Crystal  Space group  Method  Result
Rb2AsSiH  P21/m  HSE12  theoretical smallest direct gap 1.389 eV
SrY2PdO5  P4/mbm, no. 127  r²SCAN  nearest neighbours (Pd–O) 1.98 Å; nearest neighbours (Y–O) 2.19 Å; nearest neighbours (Sr–O) 2.88 Å
Rb3Np(PO4)2  C2/m, no. 12  r²SCAN  site moments (Np) 3.46 μB
Sr7Sn3O2  Cmmm, no. 65  r²SCAN  mean Bader basin volume (Sr) 20.6 Å³; mean Bader basin volume (Sn) 54.1 Å³; mean Bader basin volume (O) 16.9 Å³